compound; space group; theory; result
Y6ON5; C2/m, no. 12; r2SCAN meta-GGA; "average QTAIM charge of Y 1.92 e; average QTAIM charge of O -1.54 e; average QTAIM charge of N -2.00 e"
Cu3Ag2Au3; Immm, no. 71; r2SCAN meta-GGA; "average QTAIM charge of Cu 0.33 e; average QTAIM charge of Ag 0.08 e; average QTAIM charge of Au -0.38 e"
WCoRuIr; Pmmm, no. 47; r2SCAN meta-GGA; "average QTAIM charge of W 1.05 e; average QTAIM charge of Co 0.07 e; average QTAIM charge of Ru -0.25 e; average QTAIM charge of Ir -0.87 e"
CaBi2O(PO4)2; Pnma, no. 62; r2SCAN meta-GGA; "average QTAIM charge of Ca 1.69 e; average QTAIM charge of Bi 2.05 e; average QTAIM charge of P 3.86 e; average QTAIM charge of O -1.50 e"
Sr2Pt4Sb3As; P-4m2; r2SCAN meta-GGA; "average QTAIM charge of Sr 1.45 e; average QTAIM charge of Pt -0.97 e; average QTAIM charge of Sb 0.35 e; average QTAIM charge of As -0.07 e"
TlAg2AuBr8; P-1, no. 2; r2SCAN+rVV10; "average QTAIM charge of Tl 1.11 e; average QTAIM charge of Ag 0.52 e; average QTAIM charge of Au 0.55 e; average QTAIM charge of Br -0.34 e"
Ba6As2PN; P21/c, no. 14; r2SCAN+rVV10; "average QTAIM charge of Ba 1.25 e; average QTAIM charge of As -1.88 e; average QTAIM charge of P -1.88 e; average QTAIM charge of N -1.89 e"
LaOsRhB2; F222; r2SCAN meta-GGA; "average QTAIM charge of La 1.64 e; average QTAIM charge of Os -0.66 e; average QTAIM charge of Rh -0.55 e; average QTAIM charge of B -0.22 e"
L21 Rh2FeSn; -; r2SCAN meta-GGA; "average QTAIM charge of Rh -0.70 e; average QTAIM charge of Fe 0.71 e; average QTAIM charge of Sn 0.69 e"
Y2Pd4ZnGa3; P-4m2, no. 115; r2SCAN meta-GGA; "average QTAIM charge of Y 1.79 e; average QTAIM charge of Pd -1.00 e; average QTAIM charge of Zn 0.13 e; average QTAIM charge of Ga 0.09 e"
C11H11NO2; P21; r2SCAN+rVV10; "average QTAIM charge of C 0.25 e; average QTAIM charge of H 0.10 e; average QTAIM charge of O -1.24 e; average QTAIM charge of N -1.35 e"
hexagonal close-packed Ir; -; r2SCAN meta-GGA; average QTAIM charge of Ir 0.00 e